DFT results

[r²SCAN] TiTaFeRu [P4mm]: E above hull = 65 meV/atom, atomization energy per atom = 6.30 eV/atom, DOS at the Fermi level = 0.55 per eV per atom, unenhanced Sommerfeld coefficient γ = 5.16 mJ/(mol K²), density ρ = 11.06 g/cm3, SOC-corrected formation energy = -0.405 eV/atom
[r2SCAN+rVV10] Cl4 S1 Tl6 [P4/mnc, tetragonal]: heat capacity at constant volume (50 K) = 180 J/(mol K), heat capacity at constant volume (100 K) = 239 J/(mol K), heat capacity at constant volume (200 K) = 264 J/(mol K), heat capacity at constant volume (298 K) = 270 J/(mol K), heat capacity at constant volume (600 K) = 273 J/(mol K), heat capacity at constant volume (1000 K) = 274 J/(mol K)
[r²SCAN] Bi1 Ca1 O6 Sb1 [P-31c, trigonal]: phonon entropy at 50 K = 13.5 J/(mol K), phonon entropy at 100 K = 45.9 J/(mol K), phonon entropy at 200 K = 116.1 J/(mol K), phonon entropy at 298 K = 177.3 J/(mol K), phonon entropy at 600 K = 311.4 J/(mol K), phonon entropy at 1000 K = 421.2 J/(mol K)
[r²SCAN] Ag2 S2 Sr1 [P-3m1, trigonal]: heat capacity at constant volume (50 K) = 55.0 J/(mol K), heat capacity at constant volume (100 K) = 90.0 J/(mol K), heat capacity at constant volume (200 K) = 113.5 J/(mol K), heat capacity at constant volume (298 K) = 119.5 J/(mol K), heat capacity at constant volume (600 K) = 123.5 J/(mol K), heat capacity at constant volume (1000 K) = 124.0 J/(mol K)
[PBEsol+DMFT] Mn4CoGa [C2/m]: electronic specific heat coefficient = 68.76 mJ/(mol K²)
[r2SCAN+U+rVV10] Cl8 Co2 K1 Mn1 [R-3, rhombohedral]: E above hull = 92 meV/atom, DOS at the Fermi level = 0.55 per eV per atom, unenhanced Sommerfeld coefficient γ = 15.5 mJ/(mol K²), density ρ = 2.87 g/cm3
[PBEsol+DMFT] Hf2 N4 Ti1 Zr1 [R-3m, rhombohedral]: electronic specific heat coefficient = 6.808 mJ/(mol K²)
[r2SCAN+rVV10] Ge20Sb20Si14Te46 glass (remark: a learned potential made the glass): lattice vibrational entropy at room temperature = 5.23 k_B per atom, zero point energy EZP = 25.2 meV/atom
[r²SCAN] As1 N1 Ni1 Sr2 [P4/mmm, tetragonal]: E above hull = 52 meV/atom, atomization energy per atom = 4.04 eV/atom, DOS at the Fermi level = 0.34 per eV per atom, unenhanced Sommerfeld coefficient γ = 3.95 mJ/(mol K²), density ρ = 5.10 g/cm3
[GGA-PBEsol] Al1 B8 Sc3 [P6/mmm, hexagonal]: directionally averaged linear coefficient of thermal expansion (CTE) at room temperature = 6.346 ×10⁻⁶ K⁻¹, mode-averaged Grüneisen parameter at room temperature = 1.362, heat capacity Cp at room temperature = 192.4 J/(mol K), entropy at 298.15 K = 133.3 J/(mol K)
[r²SCAN] Al1 Nb1 Pd1 [I4mm, tetragonal]: E above hull = 17 meV/atom, atomization energy per atom = 5.31 eV/atom, DOS at the Fermi level = 0.33 per eV per atom, unenhanced Sommerfeld coefficient γ = 2.34 mJ/(mol K²), density ρ = 8.09 g/cm3
[r2SCAN, harmonic, at constant volume] C4 Pd1 Sr1 [P6/mmm, hexagonal]: harmonic heat capacity at 298 K by r2SCAN = 85.2 J/(mol K)
[r²SCAN] Ag2Au2In [C2/c]: E above hull = 20 meV/atom, atomization energy per atom = 3.13 eV/atom, DOS at the Fermi level = 0.29 per eV per atom, unenhanced Sommerfeld coefficient γ = 3.35 mJ/(mol K²), density ρ = 13.24 g/cm3, SOC-corrected formation energy = -0.130 eV/atom
[r²SCAN] La1 Pd9 Y2 [P4/mmm, tetragonal]: E above hull = 2 meV/atom, atomization energy per atom = 4.95 eV/atom, DOS at the Fermi level = 0.26 per eV per atom, unenhanced Sommerfeld coefficient γ = 7.3 mJ/(mol K²), density ρ = 10.01 g/cm3
[r²SCAN] As12 Co3 Ni1 [R-3, rhombohedral]: E above hull = 15 meV/atom, atomization energy per atom = 3.58 eV/atom, DOS at the Fermi level = 0.29 per eV per atom, unenhanced Sommerfeld coefficient γ = 11.0 mJ/(mol K²), density ρ = 6.75 g/cm3
[r²SCAN] Nb2 V1 W1 [Fm-3m, cubic]: E above hull = 55 meV/atom, atomization energy per atom = 6.38 eV/atom, DOS at the Fermi level = 0.94 per eV per atom, unenhanced Sommerfeld coefficient γ = 8.84 mJ/(mol K²), density ρ = 10.53 g/cm3, SOC-corrected formation energy = 0.001 eV/atom